Computed values

formula  space group  system  theory  full width at half height of the defect luminescence band at 300 K [eV]  Huang-Rhys factor of the defect
MgZnSi2As4  I-4  Fe on Si's site  the study of a defect (r2SCAN, along one configuration coordinate)  0.21  4.3